Mg6ZnGa intermetallic (I4/mmm, tetragonal) by r2SCAN -> minimum magnesium–gallium bond distance d_min 2.88 angstrom, minimum magnesium–zinc bond distance d_min 2.88 angstrom, shortest Mg–Mg bond length 3.11 angstrom
Nb7Au intermetallic (P4/mmm, tetragonal) by r2SCAN -> shortest Nb–Nb bond length 2.81 angstrom, minimum niobium–gold bond distance d_min 2.90 angstrom
Au4AlSn intermetallic (C2/m, monoclinic) by r2SCAN -> minimum gold–aluminum bond distance d_min 2.64 angstrom, minimum gold–tin bond distance d_min 2.88 angstrom
FrBS2 (R-3c, rhombohedral) by r²SCAN+rVV10 -> minimum boron–sulfur bond distance d_min 1.77 angstrom, minimum francium–sulfur bond distance d_min 3.55 angstrom
BaCaPuO6 (barium calcium plutonium oxide) (P-31c, trigonal) by r2SCAN -> minimum plutonium–oxygen bond distance d_min 1.96 angstrom, minimum calcium–oxygen bond distance d_min 2.32 angstrom, minimum barium–oxygen bond distance d_min 2.71 angstrom
Sr2CoTiO6 (Fm-3m) by r²SCAN+U -> minimum cobalt–oxygen bond distance d_min 1.88 angstrom, minimum titanium–oxygen bond distance d_min 1.95 angstrom, minimum strontium–oxygen bond distance d_min 2.71 angstrom
K3Ac3US8 (R-3m) by r²SCAN+rVV10 -> minimum uranium–sulfur bond distance d_min 2.75 angstrom, minimum actinium–sulfur bond distance d_min 2.98 angstrom, minimum potassium–sulfur bond distance d_min 3.24 angstrom
V3Fe8Al intermetallic (P3m1, trigonal) by r2SCAN -> shortest Fe–Fe bond length 2.35 angstrom, minimum vanadium–iron bond distance d_min 2.70 angstrom, minimum iron–aluminum bond distance d_min 2.76 angstrom